K2(NO3)(N3) in P-421m was studied in r²SCAN+rVV10, where its average volume per atom equals 14.9 A^3/atom. ML MoTe2 in contact with Bi (01-12) was studied in r²SCAN+rVV10 with HSE06 band edges (remark: this method failed a lab check: a barrier's change between two contacts, against spectra), where its E_c − E_F at the interface equals 0.489 eV and its E_F − E_v at the interface equals 0.887 eV.